1. glassy Fe₈₀B₁₂Si₈: r2SCAN (remark: a learned potential made the glass) vibrational specific heat (harmonic, T = 500 K) 0.491 J/(g K), vibrational specific heat (harmonic, T = 600 K) 0.498 J/(g K)
2. glassy Fe₆₇B₂₇Ta₆: r2SCAN (remark: a learned potential made the glass) vibrational specific heat (harmonic, T = 100 K) 0.200 J/(g K), vibrational specific heat (harmonic, T = 150 K) 0.289 J/(g K), vibrational specific heat (harmonic, T = 200 K) 0.345 J/(g K), vibrational specific heat (harmonic, T = 250 K) 0.381 J/(g K), vibrational specific heat (harmonic, T = 300 K) 0.406 J/(g K), vibrational specific heat (harmonic, T = 400 K) 0.435 J/(g K)